## Ba3In2As4 [No. 15]
r2SCAN results
formation energy per atom: -1.09 eV per atom

## ZnSnTeO6 [No. 150], electrons
r²SCAN + spin-orbit coupling results
600 K Seebeck coefficient when doped to 1e+18 carriers per cubic centimeter: -414 μV/K
600 K Seebeck coefficient when doped to 1e+19 carriers per cubic centimeter: -223 μV/K
600 K Seebeck coefficient when doped to 1e+20 carriers per cubic centimeter: -76 μV/K

## RhPt4Zn5 [No. 123]
r2SCAN results
Rh 4d partial density of states at the Fermi level per eV per Rh atom: 0.30
Pt 5d partial density of states at the Fermi level per eV per Pt atom: 0.28
Zn 3d partial density of states at the Fermi level per eV per Zn atom: 0.009

## Y2SSe2 [No. 71], -1.5% biaxial strain in the (100) plane
r2SCAN results
mean atomic volume: 27.2 A^3/atom

## Fr3OI [No. 194]
r²SCAN+rVV10 results
energy separation between the two highest valence bands: 0.00 eV

## Fe2AlO4 spinel(111) slab, outermost layer half a plane of Fe, subsurface Al
r2SCAN results
workfunction: 3.56 eV

## Y3Mg3C [No. 227]
r2SCAN results
plasma energy ħω_p: 1.85 eV
root mean square (RMS) electron velocity on the Fermi surface: 1.83 ×10⁵ m/s
product of electrical resistivity ρ and carrier mean free path λ: 29.0 ×10⁻¹⁶ Ω m²

## Bi2ZnO4 [No. 12]
HSE06 results
optical dielectric constant: 5.14
index of refraction: 2.27
Δn: 0.286
below-bandgap Fresnel reflectance: 0.150
electronic polarizability: 14.3 Å³ per formula unit